Computed values

KPu2Cl7 (space group Cmmm)
functional: r²SCAN+rVV10
E(VB) − E(VB−1) in the spin channel of the valence-band maximum: 0.00 eV

Hf2ZrN4 (space group Cmcm), (023) surface
functional: r²SCAN
surface energy γ: 1.73 J/m²

tetragonal SrS2 (space group I4/mcm)
functional: r²SCAN
elastic shear modulus: 31.3 GPa
elastic modulus: 78.4 GPa
Poisson ratio: 0.25
density ρ: 3.49 g/cm3
inverse volume compressibility: 52.5 GPa
universal elastic anisotropy index: 0.91

hexagonal LaTa7O19 (space group P-6c2), at 300 K
functional: r²SCAN
phonon thermal conductivity: 1.8 W/m·K
phonon thermal conductivity of the isotopically pure crystal: 1.8 W/m·K
lattice thermal conductivity of a polycrystal with 100 nm grains: 1.5 W/m·K
phonon thermal diffusivity Dph: 0.73 mm²/s
CV: 2.48 MJ/(m³ K)
anharmonic linewidth/frequency (heat-capacity-weighted, %): 6.9

rhombohedral LaAuO(11-20) (space group R-3m), 8.1 Å film
functional: GGA-PBEsol
E_vac − E_VBM: 3.71 eV

tetragonal AgCuIn2Te4 (space group I-4), holes
functional: HSE06 + spin-orbit coupling
thermopower S with 1e+18 carriers/cm³ at 300 K: 440 μV/K
thermopower S with 1e+19 carriers/cm³ at 300 K: 248 μV/K
thermopower S with 1e+20 carriers/cm³ at 300 K: 92 μV/K
thermopower S with 1e+21 carriers/cm³ at 300 K: 30 μV/K

monoclinic Ca2NiRhO6 (space group P21/c)
functional: r²SCAN+U
energy above hull (E_hull): 21 meV per atom
density ρ: 5.02 g/cm3

cubic CoRh7Al8 (space group Fd-3m), far pair
functional: HSE
DOS within ~0.4 eV of EF: 0.200 states/eV per atom

monoclinic V6C5 (space group C2/m)
functional: r²SCAN
elastic constant C46: 18.3 GPa

InAl3As4 (space group P-43m), Al vacancy, in the growth that favours it most
functional: r²SCAN with HSE06 band edges
charge-state +3 formation energy (EF at the VB maximum): 1.73 eV
charge-state +2 formation energy (EF at the VB maximum): 2.21 eV
charge-state +1 formation energy (EF at the VB maximum): 2.44 eV
charge-state 0 formation energy (EF at the VB maximum): 3.32 eV
charge-state -1 formation energy (EF at the VB maximum): 3.76 eV
charge-state -2 formation energy (EF at the VB maximum): 4.74 eV

CaCuAl4 (space group Cmcm)
functional: r²SCAN+rVV10
ratio of the second-largest to the largest principal plasma energy: 0.84
integrated solar absorptance A_sol of an optically flat surface: 33 %
T_vis (daylight, 10 nm thick film): 13 %
LSPR quality factor −ε′/ε″ (λ = 633 nm): 0.11
reflectance R at λ = 633 nm: 63 %
difference in reflectivity between polarization directions at a wavelength of 633 nm: 8 points

monoclinic Na5NbO5 (space group C2/c)
functional: HSE
calculated bandgap: 4.18 eV

monoclinic Pb2HgSnTeSe3 (space group Pm), at 1.5 GPa
functional: mBEEF
DOS within ~0.2 eV of EF: 0.142 states/eV per atom

AgIn3P2Te2 (space group P-4m2), holes
functional: HSE06 + spin-orbit coupling
thermopower S with 1e+18 carriers/cm³ at 300 K: 360 μV/K
thermopower S with 1e+19 carriers/cm³ at 300 K: 200 μV/K
thermopower S with 1e+20 carriers/cm³ at 300 K: 138 μV/K
thermopower S with 1e+21 carriers/cm³ at 300 K: 78 μV/K

orthorhombic TaNb2Sb (space group Ama2)
functional: r²SCAN
heat of formation: -0.30 eV/atom

orthorhombic ErPS(100) (space group Pnma), P termination above ErS
functional: r²SCAN
work function φ: 3.81 eV

monoclinic Sc3HfZr2Ni6 (space group C2/m), +2% biaxial strain in the (001) plane, other dimensions held
functional: r²SCAN
lowest ω_opt(Γ) (< 0 if imaginary): -35.52 1/cm

rhombohedral LaCuO3 (10-14)/cubic MgPd (110) junction
functional: r²SCAN+rVV10
interface separation energy: 3.42 J/m²
shortest distance across the interface: 1.91 Å
contact potential difference Φ(LaCuO3) − Φ(MgPd): 1.80 eV

cubic NaBr (110)/rhombohedral CsGeI3 (11-20) junction
functional: r²SCAN+rVV10
interface separation energy: 0.210 J/m²
shortest distance across the interface: 3.16 Å
interface dipole potential step ΔV: 0.0143 eV

L12 MgAg3(111) (space group Pm-3m), MgAg3 termination above MgAg3
functional: r²SCAN
displacement of surface magnesium atoms away from the middle of the slab: 0.06 Å
displacement of surface silver atoms away from the middle of the slab: -0.05 Å

tetragonal Zr2Fe (space group I4/mcm)
functional: r²SCAN
heat of formation: 0.01 eV/atom

monoclinic Ba2YWO6 (space group C2/m)
functional: HSE
maximum absolute local magnetic moment on W (atomic-sphere integration): 0.40 μB

film of cubic BaSe (100) on orthorhombic Ba2ZnAs2 (010)
functional: r²SCAN+rVV10 with HSE06 band edges
valence band offset (BaSe relative to Ba2ZnAs2): -1.63 eV
conduction band offset (BaSe relative to Ba2ZnAs2): -0.0763 eV

trigonal Pt3TeS3Se2 (space group P3m1)
functional: HSEsol
DOS within ~0.4 eV of EF: 0.116 states/eV per atom